Formula & Space group & Theory & Remark & Net moment per formula unit [μB] \\
\hline
tetragonal InBS$_2$ & No. 140 & HSE06+D3 & - & 0.00 \\
tetragonal Gd$_2$O$_2$(SeO$_4$) & No. 121 & r2SCAN meta-GGA & - & 0.00 \\
tetragonal Zr$_2$VNiGe$_2$ & No. 115 & DFT-LDA & another spin order may be lower & 0.51 \\
orthorhombic Mn$_2$RhB$_2$ & No. 65 & r2SCAN-L & another spin order may be lower & 6.12 \\
monoclinic Sb$_2$OSe$_2$ & No. 5 & vdW-DF-cx & - & 0.00 \\
monoclinic Al$_2$SiO$_5$ & No. 12 & r2SCAN meta-GGA & - & 0.00 \\
Au2SmSn & Fm-3m & r2SCAN meta-GGA & 4f moments left out & 0.00 \\
Ni2Pt & C2/m & r2SCAN meta-GGA & - & 2.0 \\
trigonal Tl$_3$PO$_4$ (thallium(I) phosphate) & No. 147 & r2SCAN+rVV10 & - & 0.00 \\
monoclinic TiSi$_{17}$N$_{24}$ & No. 6 & r2SCAN meta-GGA & - & 0.00 \\
Au2Si3Bi & P21/m & r2SCAN meta-GGA & - & 0.00 \\
MoO4P & Pnma & r2SCAN meta-GGA & - & 0.00 \\
hexagonal TiNb$_3$B$_8$ & No. 191 & r2SCAN meta-GGA & - & 0.00 \\
wadeite-type Rb$_2$HfSi$_3$O$_9$ & - & HSE06 hybrid DFT & - & 0.00 \\
BaCoF4 & Cmc21 & HSE06 hybrid DFT & in its own antiferromagnetic order & 0.00 \\
orthorhombic BaEuRu$_2$Ir$_2$Ge$_4$ & No. 21 & DFT (PBEsol) & another spin order may be lower & 6.79 \\
cubic Nb$_4$Rh$_4$Bi$_3$Sb & No. 215 & DFT (PBEsol) & another spin order may be lower & 3.42 \\
tetragonal Cu$_3$ZnGa$_2$Si$_5$AsP$_{12}$ & No. 82 & r2SCAN meta-GGA & - & 0.00 \\
hexagonal Nb$_2$CoAl$_3$ & No. 194 & r2SCAN meta-GGA & the magnetic order is undecided & 0.00 \\
rhombohedral Fe$_4$Pd$_3$Pt$_9$ & No. 160 & r2SCAN meta-GGA & - & 9.71 \\
SrCoCl4 & I41/a & r2SCAN+U & - & 0.00 \\
tetragonal Mn$_3$CoFe$_6$Ni$_6$ & No. 107 & DFT (PBEsol) & another spin order may be lower & 26.61 \\
trigonal Mg$_3$Be$_2$SiON$_4$ & No. 156 & r2SCAN meta-GGA & - & 0.00 \\
FeAsS & P21/c & DFT (PBE) & - & 0.00 \\
tetragonal Ta$_{12}$Re$_4$CuS$_4$ & No. 111 & r2SCAN meta-GGA & - & 0.00 \\
triclinic Mn$_3$PdSb$_{12}$ & No. 2 & DFT (PBE) & another spin order may be lower & 1.90 \\
orthorhombic Ca$_9$YCu$_8$O$_{16}$Cl$_4$ & No. 65 & r2SCAN+rVV10 & - & 0.00 \\
triclinic Hg$_3$Al$_2$Br$_8$ & No. 2 & r2SCAN+D4 & - & 0.00 \\
tetragonal Mn$_5$Pt$_3$Ni$_2$ & No. 123 & DFT (PBEsol) & another spin order may be lower & 21.37 \\
orthorhombic SrMgSn & No. 62 & r2SCAN meta-GGA & - & 0.00 \\
orthorhombic RbCuHfS$_3$ & No. 63 & r2SCAN meta-GGA & - & 0.00 \\
rhombohedral CoPt$_2$Cu & No. 160 & DFT (PBEsol) & another spin order may be lower & 2.26 \\